Sc6GaP2Se3 (C2/m) by r2SCAN -> mean interband ε2 from 800 to 2500 nm 15
Zn(N3)2 (C2), (20-1) surface, ending in half a plane of N over N, from the bulk band edges by r2SCAN -> surface ionization energy 6.73 eV
HfFe (Pm-3m) by r2SCAN (remark: The state that began with all its spins parallel has lost its moments, and lies 14 meV per spin above this order in r2SCAN, which is far less than parallel spins do in the model. So its spins don't follow the model, and none of these values can be relied on) -> slowest magnon speed 38 km/s
bridgmanite (MgSiO3), (1 2 0)-oriented surface, O-terminated, with O and MgO beneath, from the bulk band edges by r2SCAN -> surface electron affinity 0.50 eV
Ga6P2AsSb3 (P3m1) by PBEsol -> shear modulus (Hill average) 37.23 GPa, Young's modulus (Hill average) 92.99 GPa, elastic constant C11 116.6 GPa, elastic constant C12 36.30 GPa, elastic constant C13 30.19 GPa, elastic constant C33 129.3 GPa
ordered Ba0.2Sr0.8S (Immm), positive charge carriers (holes) by HSE06 with spin–orbit coupling -> highest power factor over relaxation time (with a coefficient of at least 100 microvolt per K, 300 K) 16 ×10¹⁰ W/(m K² s)
CsCF5 (Amm2) by r2SCAN -> electron density of states mass 0.61 m_e, effective density of conduction states at 300 K 1.2e+19 per cm³, distance to the next conduction band 2.12 eV, hole mass 4.3 m_e, hole density of states mass 11 m_e, effective density of valence states at 300 K 8.7e+20 per cm³
ZnSe (Fm-3m), +2% (001) biaxial strain by HSE03 -> lowest optical phonon at the zone centre (negative if imaginary) -72.33 cm⁻¹
C6H4BBrO2 (C2/c), -2.25% biaxial strain in the (001) plane, other dimensions held by DD-r2SCANH -> theoretical band gap 6.34 eV
BaScGaTe4 (P-42m), on the lattice of BaAlGaTe4 by HSE06 -> theoretical band gap 2.45 eV
Pt2Rh3La8 (C2/m) by r2SCAN -> energy of formation -0.76 eV/atom
C13H14Cl2N2Zn (P21/m), (001) surface, ending in Cl over 2 H by r2SCAN+rVV10 -> outer atoms move out from slab middle (Cl) -0.04 Å
MgScYLa (F-43m) by r2SCAN -> states at the Fermi level per eV per atom of its element (La 5d) 1.35, states at the Fermi level per eV per atom of its element (La 4f) 0.18, states at the Fermi level per eV per atom of its element (Y 4d) 1.37, states at the Fermi level per eV per atom of its element (Sc 3d) 1.54
Y4CN (Imma) by r2SCAN -> shear modulus 45.9 GPa, Young's modulus 115 GPa, Poisson ratio 0.26, density 4.83 g/cm³, hydrostatic bulk modulus 79.0 GPa, universal anisotropy index 0.68
PaTl2RbCl8 (P2/m) by r2SCAN with spin–orbit coupling -> valence spin splitting 0.00 meV, valence spin splitting coefficient α 0.00 eV Å, conduction spin splitting 0.00 meV, conduction spin splitting coefficient α 0.00 eV Å
ZnVZr2 (P4/mmm) by PBEsol -> energy of formation -0.06 eV/atom
Al3Ba2Si (P-6m2), cell parameters taken from Ba2Ga3Si by HSE06 -> theoretical band gap 0.00 eV
SnPO4 (C2/m) by r2SCAN -> mean electron mass 0.52 m_e
Rh5Mg2B2P (P4/mbm) by r2SCAN -> shear modulus 75.4 GPa, Young's modulus 202 GPa, Poisson ratio 0.34, density 8.27 g/cm³, hydrostatic bulk modulus 211 GPa, universal anisotropy index 0.31
Ga3Pd2RuSc3 (P-62m) by r2SCAN -> field gradient Vzz (Ga) 5.62 ×10²¹ V/m², field gradient's asymmetry (Ga) 0.31, quadrupole coupling size (Ga) 23.3 MHz, highest NQR line (Ga) 11.8 MHz
Mn2Ge (P63/mmc), +1% biaxial strain in the (0001) plane by HSE06 (remark: doubtful) -> volume 16.9 Å³/atom
BaB2O5H2 (P2/c) by r2SCAN -> electrons per atom (filled shells, O 2p) 5.0, band centre from the valence band top (filled shells, O 2p) -3.45 eV
(1 0 0)-oriented MgSrBaAsP surface (Cmc21), MgSrBaAsP-terminated, with MgSrBaAsP beneath by r2SCAN+rVV10 -> outer atoms move out from slab middle (Sr) -0.11 Å, outer atoms move out from slab middle (P) 0.02 Å, outer atoms move out from slab middle (Ba) -0.07 Å, outer atoms move out from slab middle (Mg) -0.08 Å, outer atoms move out from slab middle (As) -0.14 Å
BaO2 (P21/c) by r2SCAN -> strongest infrared line 201 cm-1, strongest infrared line's intensity 215 km/mol, total infrared intensity 858 km/mol, highest polar longitudinal frequency 886 cm-1
HgZnSe2 (I-42d), interstitial Hg, in the growth that favours it most by r2SCAN+rVV10 with HSE06 band edges (remark: further charges may be stable) -> formation energy with Fermi level at valence band top (charge +2) 0.43 eV, formation energy with Fermi level at valence band top (charge +1) 1.41 eV, formation energy with Fermi level at valence band top (charge 0) 2.41 eV
(1 1 0)-oriented zinc-blende Sn0.5Ge0.5 surface, SnGe-terminated, with SnGe beneath by r2SCAN -> tensile surface stress averaged over directions 0.5 N/m
amorphous Se50Si39Te11 by r2SCAN+rVV10 (remark: a learned potential made the glass) -> density 3.429 g/cm³, Young's modulus 18.817 GPa, mean coordination 2.780, mean bond length 2.339 Å, formation energy -0.278 eV/atom
TiCoSi (Pnma) by r2SCAN -> elastic constant (C44) 127 GPa, elastic constant (C55) 117 GPa, elastic constant (C66) 128 GPa
C14H38N4NiO10 (P-1) by r2SCAN+rVV10 -> elastic constant (C45) 1.4 GPa, elastic constant (C46) 2.1 GPa, elastic constant (C56) 2.0 GPa
MgBaGeS4 (P21/m) by r2SCAN+rVV10 shifted to the HSE06 gap -> refractive index at long wavelengths 2.23, electronic permittivity 4.98, refractive index at 589 nm 2.32, birefringence at long wavelengths 0.082, birefringence at 589 nm 0.086, Abbe number 19
C2H7CoO8P (P21/c) by r2SCAN+U+rVV10 -> electrons per atom (filled shells, P 3p) 1.3, band centre from the valence band top (filled shells, P 3p) -5.93 eV, electrons per atom (filled shells, O 2p) 4.9, band centre from the valence band top (filled shells, O 2p) -4.07 eV
GaNi3Y2Si4 (P-4m2) by r2SCAN -> interband ε2 (3 eV) 14, interband ε2 (5 eV) 9.1